Computed values

Formula, Space group, Case, Functional, Result, experiment
tungsten diselenide (WSe₂), "P6̄m2, hexagonal", "[112̄0], [11̄00] shear strain component = +1.8%", HSE, calculated VBM–CBM gap 1.6 eV, WSe2 (P63/mmc): band gap = 1.2 eV (n-type)
Zr₂TiS₆, "C2/m, monoclinic", -, r2SCAN+rVV10, magnitude of CQ(Ti) 10.8 MHz; Ti NQR frequency ν_NQR (highest line) 2.31 MHz, -
La₂AgSn, "Fm3̄m, cubic", 119Sn Mössbauer spectroscopy, r²SCAN, Sn isomer shift δ (vs. CaSnO₃ or SnO₂) 1.98 mm/s; ΔEQ(Sn) 0.00 mm/s, -
Lu₃Y₅O₁₂, "P1, triclinic", -, r²SCAN, average volume per atom 15 Å3/atom, -
Ti₃Fe₂Pd, "P4/mmm, tetragonal", -, rSCAN, density of states within about 0.2 eV of the Fermi energy 0.558 states/eV per atom, -
RbCaAs, "P4/nmm, tetragonal", -, r2SCAN+rVV10, magnitude of CQ(Ca) 2.11 MHz; Ca NQR frequency ν_NQR (highest line) 0.452 MHz; electric field gradient Vzz at As 3.07 ×10²¹ V/m²; EFG asymmetry (As) 0.00; magnitude of CQ(As) 23.1 MHz; As NQR frequency ν_NQR (highest line) 11.5 MHz, -
Cs₂KLa₃Te₃Se₃, "P1, triclinic", -, r2SCAN+D3(BJ)-ATM, ⟨ε∞⟩ 5.128; n∞ (orientational average) 2.264, -
Mg5NbIr6, Immm, -, r²SCAN, shear modulus of elasticity 90.4 GPa; modulus of elasticity in tension 231 GPa; Poisson's ratio ν 0.28; crystal density 12.7 g/cm3; modulus of hydrostatic compression 175 GPa; universal anisotropy index A^U 0.31, -